Calculated properties

We ran r²SCAN with HSE06 band edges on interstitial Ta in beta-Li3TaO4 (C2/c) and found that its emission width at 300 K (hole capture at charge +3) is 0.70 eV. We ran r2SCAN on Li3Sc3HfSe8 (R-3m) and found that its energy above hull is 1 meV/atom, its cohesive energy is 4.67 eV/atom, its density is 4.86 g/cm³ and its formation energy with spin-orbit coupling is -1.773 eV/atom. We ran r2SCAN on SrAg10In2 (Fmmm) and found that its field gradient Vzz (In) is -4.28 ×10²¹ V/m², its field gradient's asymmetry (In) is 0.64, its quadrupole coupling size (In) is 80.0 MHz and its highest NQR line (In) is 12.9 MHz. We ran BEEF-vdW on ScRhAuSn (I-4m2) (remark: doubtful: it relaxed to a cell whose proportions differ from the given one's by over 8%) and found that its formation energy is -0.60 eV/atom. When InSbSe2 (21-34) (R-3m) is calculated with r²SCAN+rVV10 (remark: perhaps lowered by a distortion), the surface energy is 0.34 J/m2. When PtPdV6Si4 (Pm) (-3% uniaxial strain along [010]) is calculated with PET-OMat-S (machine-learned potential), the energy relative to the unstrained cell is 4.051 meV/atom and the uniaxial stress, positive in tension is -2.608 GPa. When CrNi2Ga2 (P2/m) is calculated with r2SCAN, the density is 7.52 g/cm³, the energy above competing phases is 43 meV/atom, the cohesive energy is 3.97 eV/atom and the states at Fermi level is 0.38 per eV per atom. We ran r²SCAN with HSE06 band edges on lithium replacing strontium (Li_Sr) in Sr2BN2F (Pnma) (4c site (0.18, 0.25, 0.52)) (remark: further charges may be stable) and found that its zero phonon line (electron capture at charge 0) is 2.80 eV, its relaxation energy (electron capture at charge 0) is 0.63 eV, its mean phonon energy (electron capture at charge 0) is 55 meV, its lower bound on the Huang Rhys factor (electron capture at charge 0) is 11.5, its classical barrier to nonradiative capture (electron capture at charge 0) is 1.85 eV and its emission peak if radiative (electron capture at charge 0) is 2.17 eV. When AuPbAs (P3m1) is calculated with HSE12s, the density of states within about 0.2 eV of the Fermi level is 0.162 states/eV per atom. We ran r2SCAN on Ir3B2 (Imma) and found that its bulk modulus is 315 GPa. We ran r2SCAN on Ag2ZnSiO4 (I-4) and found that its elastic constant (C16) is -3.2 GPa. We ran r2SCAN on Ti2Co2Pd (P4/mbm) and found that its lattice constant a is 6.787 Å, its lattice constant c is 2.882 Å, its density is 8.007 g/cm³, its mean distance to the nearest neighbour is 2.475 Å and its shortest distance between two atoms is 2.428 Å. We ran r2SCAN on YSc2SnC (P4/mmm) and found that its absorption of a small sphere in water (400 to 700 nm) is 12 μm²/μm³ and its absorption of a small sphere in water (700 to 1350 nm) is 3.9 μm²/μm³. We ran vdW-DF3-opt2 on BaPtAl (P63/mmc) and found that its magnetic moment is 0.00 μB/atom. When MgAuScSiS4 (P3m1) is calculated with r²SCAN+rVV10, the computed band gap is 0.31 eV. We ran PBEsol on a neutral scandium self-interstitial (Sc_i) in Sc3Pd2NiSn3 (P-62m) (supercell size: 27 atoms) and found that its density of states within about 0.4 eV of the Fermi level is 0.488 states/eV per atom.